According to r²SCAN+rVV10, trigonal Cl6KMgSc (P-31c) has a nearest neighbours (Sc–Cl) of 2.49 Å, a nearest neighbours (Mg–Cl) of 2.50 Å and a nearest neighbours (K–Cl) of 3.08 Å.

At the DFT-r2SCAN level, monoclinic Al7Pt4Y3 (C2/m) shows a nearest neighbours (Pt–Al) of 2.52 Å and a nearest neighbours (Y–Pt) of 2.98 Å.

At the r²SCAN+rVV10 level, BiSbO3 (R-3) shows a nearest neighbours (Sb–O) of 2.06 Å and a nearest neighbours (Bi–O) of 2.28 Å.

According to DFT-r2SCAN, tetragonal GeLaMg2 (P4/mmm) has a nearest neighbours (La–Ge) of 3.17 Å and a nearest neighbours (Mg–Mg) of 3.17 Å.

According to DFT-r2SCAN, eta6-Cu5Sn4 (C2) has a nearest neighbours (Cu–Cu) of 2.51 Å and a nearest neighbours (Cu–Sn) of 2.61 Å.

At the DFT-r2SCAN level, trigonal FeINaO6 (P312) shows a nearest neighbours (I–O) of 1.89 Å, a nearest neighbours (Fe–O) of 1.90 Å and a nearest neighbours (Na–O) of 2.43 Å.

According to r²SCAN+U, YCrO4 (P21/c) has a nearest neighbours (Cr–O) of 1.68 Å and a nearest neighbours (Y–O) of 2.35 Å.

At the DFT-r2SCAN level, orthorhombic B3ClO9Sr5 (C222_1) shows a nearest neighbours (B–O) of 1.37 Å, a nearest neighbours (Sr–O) of 2.41 Å and a nearest neighbours (Sr–Cl) of 2.89 Å.

At the DFT-r2SCAN level, monoclinic Mn2Na3S6Ti (C2/m) shows a nearest neighbours (Ti–S) of 2.43 Å, a nearest neighbours (Mn–S) of 2.48 Å and a nearest neighbours (Na–S) of 2.81 Å.

At the DFT-r2SCAN level, rhombohedral Dy3Li4S8Tm (R-3m) shows a nearest neighbours (Tm–S) of 2.70 Å, a nearest neighbours (Dy–S) of 2.72 Å and a nearest neighbours (Li–S) of 2.72 Å.

According to DFT-r2SCAN, Ti4AgIn5 (P4/mmm) has a nearest neighbours (Ti–In) of 2.99 Å, a nearest neighbours (Ag–Ag) of 3.00 Å and a nearest neighbours (In–In) of 3.00 Å.

At the DFT-r2SCAN level, rhombohedral BiInMg2O6 (R3) shows a nearest neighbours (Mg–O) of 2.04 Å, a nearest neighbours (Bi–O) of 2.09 Å and a nearest neighbours (In–O) of 2.12 Å.

According to r²SCAN+rVV10, cubic Sb5Se8 (F-43m) has a nearest neighbours (Sb–Se) of 2.59 Å.

According to DFT-r2SCAN, orthorhombic NiRuY6 (Pmc2_1) has a nearest neighbours (Y–Ru) of 2.68 Å and a nearest neighbours (Y–Ni) of 2.76 Å.

At the DFT-r2SCAN level, hexagonal ordered HfSb0.25As0.5P0.25 (P-6m2) shows a nearest neighbours (Hf–As) of 2.64 Å, a nearest neighbours (Hf–P) of 2.72 Å and a nearest neighbours (Hf–Sb) of 2.91 Å.

According to DFT-r2SCAN, AgRuO3 (R-3c) has a nearest neighbours (Ru–O) of 1.94 Å and a nearest neighbours (Ag–O) of 2.31 Å.

According to DFT-r2SCAN, monoclinic Ag3La4Ru2 (C2/c) has a nearest neighbours (La–Ru) of 2.41 Å, a nearest neighbours (Ru–Ag) of 2.73 Å and a nearest neighbours (Ag–Ag) of 2.80 Å.

At the r²SCAN+rVV10 level, rhombohedral Cl6Li2Ti (R-3) shows a nearest neighbours (Ti–Cl) of 2.35 Å and a nearest neighbours (Li–Cl) of 2.52 Å.

At the DFT-r2SCAN level, triclinic MgO10P2Sb2 (P1) shows a nearest neighbours (P–O) of 1.50 Å, a nearest neighbours (Sb–O) of 1.87 Å and a nearest neighbours (Mg–O) of 1.95 Å.

At the DFT-r2SCAN level, orthorhombic S3SmTb (Pnma) shows a nearest neighbours (Tb–S) of 2.74 Å and a nearest neighbours (Sm–S) of 2.79 Å.

At the r²SCAN+rVV10 level, triclinic C4H7K3O12P2 (P-1) shows a nearest neighbours (H–O) of 1.02 Å, a nearest neighbours (H–C) of 1.09 Å, a nearest neighbours (C–O) of 1.23 Å, a nearest neighbours (P–O) of 1.49 Å and a nearest neighbours (K–O) of 2.55 Å.

At the DFT-r2SCAN level, Cs3K2UO6 (C2/m) shows a nearest neighbours (U–O) of 2.07 Å, a nearest neighbours (K–O) of 2.76 Å and a nearest neighbours (Cs–O) of 2.93 Å.

According to DFT-r2SCAN, KCu(HSeO3)2Br (P2/c) has a nearest neighbours (H–O) of 1.00 Å, a nearest neighbours (Se–O) of 1.71 Å, a nearest neighbours (Cu–O) of 1.96 Å, a nearest neighbours (Cu–Br) of 2.80 Å and a nearest neighbours (K–O) of 2.85 Å.

At the DFT-r2SCAN level, cubic yttrium hydride oxide (F-43m) shows a nearest neighbours (Y–H) of 2.28 Å and a nearest neighbours (Y–O) of 2.28 Å.